According to OFR2, Mn5Au6 (Immm, orthorhombic) (at a pressure of 16 GPa) has a net moment of 0.37 μB per atom.
At the r²SCAN+U level, kieserite-type CoSeO4·H2O shows a net moment of 0.00 μB per atom.
According to r2SCAN, CoNi2Si (P4/mmm, tetragonal) has a net moment of 0.00 μB per atom.
At the r²SCAN+U level, V2RuO5 (P2/c, monoclinic) shows a net moment of 0.38 μB per atom.